{"compound": "Pb₃SnO₆", "space_group": "R3̄", "method": "r2SCAN+rVV10", "theoretical E_gap [eV]": 1.20}
{"compound": "Mn3Co", "space_group": "Immm", "method": "r2SCAN + SOC", "magneto-crystalline anisotropy energy density K_MCA [MJ/m³]": 0.72, "magnetocrystalline anisotropy energy [meV per magnetic atom]": 0.058}
{"compound": "NaSr₄GdYAl(BO₃)₆", "space_group": "P1", "method": "r²SCAN", "formation energy with respect to competing phases [meV/atom]": 16}
{"compound": "Ba₂Y₂Sn₂O", "space_group": "I4/mmm", "system": "in the unit cell of Ba₂Y₂Ge₂O", "method": "r²SCAN", "avg. NN distance r_NN [angstrom]": 2.792, "mean Sn-site bond distance (CN = 4) [angstrom]": 3.173}
{"compound": "zirconium germanate", "space_group": "R3̄m", "method": "PBEsol", "Θ_D (elastic) [K]": 496.6}
{"compound": "CsBiMgF₆", "space_group": "Imma", "method": "r²SCAN", "number of electrons in occupied 5p states per Cs atom": 6.0, "VBM-referenced center of mass of the occupied Cs 5p partial DOS [eV]": -5.90, "number of electrons in occupied 6s states per Bi atom": 1.9, "VBM-referenced center of mass of the occupied Bi 6s partial DOS [eV]": -7.31, "number of electrons in occupied 6p states per Bi atom": 0.9, "VBM-referenced center of mass of the occupied Bi 6p partial DOS [eV]": -4.11}
{"compound": "Mg₄In₅", "space_group": "I4/mmm", "method": "r²SCAN", "⟨q_Bader⟩(Mg) [e]": 1.01, "⟨q_Bader⟩(In) [e]": -0.81}
{"compound": "Cs3Sr2CaF9", "space_group": "P-3m1", "method": "r²SCAN", "⟨q_Bader⟩(Cs) [e]": 0.91, "⟨q_Bader⟩(Sr) [e]": 1.69, "⟨q_Bader⟩(Ca) [e]": 1.67, "⟨q_Bader⟩(F) [e]": -0.86}
{"compound": "Ta₈NbMo₂", "space_group": "C2/m", "method": "r²SCAN", "⟨q_Bader⟩(Ta) [e]": 0.15, "⟨q_Bader⟩(Nb) [e]": 0.14, "⟨q_Bader⟩(Mo) [e]": -0.66}
{"compound": "γ-GeSe", "space_group": "P63mc", "method": "r2SCAN+rVV10", "stiffness matrix element C11 [GPa]": 117, "stiffness matrix element C12 [GPa]": 32.9, "stiffness matrix element C13 [GPa]": 9.8, "stiffness matrix element C33 [GPa]": 30.6, "stiffness matrix element C44 [GPa]": 11.1}
{"compound": "LaNi₄Ga₆", "space_group": "P6̄m2", "method": "r²SCAN", "formation energy [eV per atom]": -0.48}
{"compound": "YCr₆Ge₆", "space_group": "Amm2", "system": "(100) facet, terminated by 2 Ge, with Ge beneath", "method": "r²SCAN", "WF [eV]": 5.00}
{"compound": "BaCuSb₂Te₄", "space_group": "Cmcm", "method": "r2SCAN+rVV10", "number of electrons in occupied 5p states per Sb atom": 2.8, "number of electrons in occupied 5s states per Te atom": 1.8, "Te 5s-band center vs. E_F (occupied states) [eV]": -11.77, "number of electrons in occupied 5p states per Te atom": 4.6, "Te 5p-band center vs. E_F (occupied states) [eV]": -3.28}
{"compound": "C₁₇H₁₂FNO₃", "space_group": "P2₁", "method": "r2SCAN+rVV10 shifted to the HSE06 gap", "index of refraction at 589 nm along a principal axis tilted 17° from a": 1.60, "n_b(589 nm)": 2.01, "index of refraction at 589 nm for light polarized 15° from the c-axis": 2.15}
{"compound": "Pd₁₂AuB₄", "space_group": "Im3̄", "system": "recoil-free γ-ray resonance absorption by gold-197", "method": "r²SCAN", "quadrupole splitting (QS) at the Au site [mm/s]": 0.00}
{"compound": "AgCdPuO₅", "space_group": "C2/c", "method": "r2SCAN+U", "⟨q_Bader⟩(Ag) [e]": 0.75, "⟨q_Bader⟩(Cd) [e]": 1.34, "⟨q_Bader⟩(Pu) [e]": 2.76, "⟨q_Bader⟩(O) [e]": -0.97}